First-principles data

crystal & symmetry & functional & remark & result \\
\hline
FeAl2O4 & Fd-3m & DFT (r2SCAN) & - & volume of the conventional unit cell (56 atoms) 538.2 Å³ \\
triclinic TaV$_2$Ru$_3$Co$_3$Pt$_3$ & P-1 & HSEsol & - & volume of the conventional unit cell (Z = 1) 153.4 Å³ \\
La4Cu4O9 & Pm & r²SCAN+U & - & volume of the conventional unit cell (17 atoms) 290.5 Å³ \\
cubic LiAg$_3$HfSe$_4$ & P-43m & r²SCAN+SOC & - & volume of the conventional unit cell 237.1 Å³; number of formula units Z 1 \\
orthorhombic Sc$_5$BiTe$_4$ & Immm & SCAN+rVV10 & - & volume of the conventional unit cell (20 atoms) 509.4 Å³; volume per atom 25.47 Å³ \\
orthorhombic NbCd & Pmma & DFT-PBEsol & - & volume of the conventional unit cell (Z = 2) 73.68 Å³; volume per atom 18.42 Å³ \\
monoclinic Ta$_2$NbMoC$_4$ & Cm & DFT-PBE & - & volume of the conventional unit cell (Z = 2) 176.6 Å³ \\
tetragonal B$_2$SbN & P-4m2 & PET-OMat-S (machine-learned potential) & doubtful: it relaxed to a cell whose proportions differ from the given one's by over 8% & volume of the conventional unit cell 46.84 Å³; number of formula units Z 1 \\
cubic AgTe & F-43m & PET-OMat-S (machine-learned potential) & - & volume of the conventional unit cell 254.0 Å³; number of atoms in the cell 8; volume per atom 31.75 Å³ \\
tetragonal NpWO$_6$ & I4/m & r²SCAN+U & - & volume of the conventional unit cell 240.8 Å³; number of formula units Z 2; volume per atom 15.05 Å³ \\
trigonal Cs$_3$NdSb$_2$O$_6$ & P-3m1 & DFT (r2SCAN) & - & volume of the conventional unit cell 277.8 Å³; number of formula units Z 1 \\
La5Sn11 & Immm & DFT (r2SCAN) & - & volume of the conventional unit cell 945.6 Å³; number of atoms in the cell 32 \\